First-principles data

orthorhombic MoK$_3$N$_3$ in No. 63 by r2SCAN with spin–orbit coupling → valence-band spin-splitting energy 0.00 meV, α (VB spin splitting) 0.00 eV Å, conduction band spin-splitting energy 0.00 meV, spin-splitting coefficient α$_{CB}$ 0.00 eV Å
cubic strontium nitride hydride in No. 227 by r2SCAN with spin–orbit coupling → valence-band spin-splitting energy 0.00 meV, α (VB spin splitting) 0.00 eV Å, conduction band spin-splitting energy 0.00 meV, spin-splitting coefficient α$_{CB}$ 0.00 eV Å
monoclinic Ta$_3$InO$_9$ in No. 11 by r2SCAN with spin–orbit coupling → valence-band spin-splitting energy 0.00 meV, α (VB spin splitting) 0.00 eV Å, conduction band spin-splitting energy 0.00 meV, spin-splitting coefficient α$_{CB}$ 0.00 eV Å
Y10Ta4O25 in Pm by r2SCAN with spin–orbit coupling → valence-band spin-splitting energy 0.00 meV, conduction band spin-splitting energy 0.00 meV
orthorhombic Ca$_3$GeBr$_2$ in No. 71 by r2SCAN with spin–orbit coupling → valence-band spin-splitting energy 0.00 meV, α (VB spin splitting) 0.00 eV Å, conduction band spin-splitting energy 0.00 meV, spin-splitting coefficient α$_{CB}$ 0.00 eV Å
monoclinic SnCs$_2$S$_{14}$ in No. 14 by r2SCAN with spin–orbit coupling → valence-band spin-splitting energy 0.00 meV, α (VB spin splitting) 0.00 eV Å, conduction band spin-splitting energy 0.00 meV, spin-splitting coefficient α$_{CB}$ 0.00 eV Å
Cd2GeBr6 in P-31m by r2SCAN with spin–orbit coupling → valence-band spin-splitting energy 0.00 meV, α (VB spin splitting) 0.00 eV Å, conduction band spin-splitting energy 0.00 meV, spin-splitting coefficient α$_{CB}$ 0.00 eV Å
Rb$_{3}$K$_{3}$ZnF$_{8}$ in R$\bar{3}$m by r2SCAN with spin–orbit coupling → valence-band spin-splitting energy 0.00 meV, α (VB spin splitting) 0.00 eV Å, conduction band spin-splitting energy 0.00 meV, spin-splitting coefficient α$_{CB}$ 0.00 eV Å
trigonal ordered HfSe$_{0.5}$S$_{1.5}$ in No. 164 by r2SCAN with spin–orbit coupling → valence-band spin-splitting energy 0.00 meV, α (VB spin splitting) 0.00 eV Å, conduction band spin-splitting energy 0.00 meV, spin-splitting coefficient α$_{CB}$ 0.00 eV Å
PaON in F-43m by r2SCAN with spin–orbit coupling → valence-band spin-splitting energy 290 meV, conduction band spin-splitting energy 0.00 meV
BaGeTe3 in C2/m, No. 12 by r2SCAN with spin–orbit coupling → valence-band spin-splitting energy 0.00 meV, α (VB spin splitting) 0.00 eV Å, conduction band spin-splitting energy 0.00 meV, spin-splitting coefficient α$_{CB}$ 0.00 eV Å
monoclinic C$_{18}$H$_{18}$O$_5$ in No. 5 by r2SCAN with spin–orbit coupling → valence-band spin-splitting energy 0.00 meV, conduction band spin-splitting energy 0.00 meV
Y2SnF8 in C2/m by r2SCAN with spin–orbit coupling → valence-band spin-splitting energy 0.00 meV, α (VB spin splitting) 0.00 eV Å, conduction band spin-splitting energy 0.00 meV, spin-splitting coefficient α$_{CB}$ 0.00 eV Å
monoclinic TiBa$_2$S$_4$ in No. 14 by r2SCAN with spin–orbit coupling → valence-band spin-splitting energy 0.00 meV, α (VB spin splitting) 0.00 eV Å, conduction band spin-splitting energy 0.00 meV, spin-splitting coefficient α$_{CB}$ 0.00 eV Å
triclinic C$_7$H$_9$LiO$_9$S in No. 2 by r2SCAN with spin–orbit coupling → valence-band spin-splitting energy 0.00 meV, α (VB spin splitting) 0.00 eV Å, conduction band spin-splitting energy 0.00 meV, spin-splitting coefficient α$_{CB}$ 0.00 eV Å
monoclinic SnBa$_5$Te$_6$ in No. 12 by r2SCAN with spin–orbit coupling → valence-band spin-splitting energy 0.00 meV, α (VB spin splitting) 0.00 eV Å, conduction band spin-splitting energy 0.00 meV, spin-splitting coefficient α$_{CB}$ 0.00 eV Å
trigonal ZrPt$_2$O$_6$ in No. 162 by r2SCAN with spin–orbit coupling → valence-band spin-splitting energy 0.00 meV, α (VB spin splitting) 0.00 eV Å, conduction band spin-splitting energy 0.00 meV, spin-splitting coefficient α$_{CB}$ 0.00 eV Å
monoclinic YGeF$_7$ in No. 4 by r2SCAN with spin–orbit coupling → valence-band spin-splitting energy 2 meV, conduction band spin-splitting energy 0.00 meV
C17H18N2O in P-1 by r2SCAN with spin–orbit coupling → valence-band spin-splitting energy 0.00 meV, α (VB spin splitting) 0.00 eV Å, conduction band spin-splitting energy 0.00 meV, spin-splitting coefficient α$_{CB}$ 0.00 eV Å
monoclinic C$_2$H$_7$N$_7$O in No. 14 by r2SCAN with spin–orbit coupling → valence-band spin-splitting energy 0.00 meV, α (VB spin splitting) 0.00 eV Å, conduction band spin-splitting energy 0.00 meV, spin-splitting coefficient α$_{CB}$ 0.00 eV Å
trigonal ordered CsYSe$_{0.5}$S$_{1.5}$ in No. 156 by r2SCAN with spin–orbit coupling → valence-band spin-splitting energy 0.00 meV, conduction band spin-splitting energy 0.00 meV